First-principles data

Crystal & Symmetry & Theory & Sommerfeld coefficient [mJ/(mol K²)] \\
\hline
C14 Laves phase Tc$_2$Sc & No. 194 & PBEsol with the coupling to phonons & 21.61 \\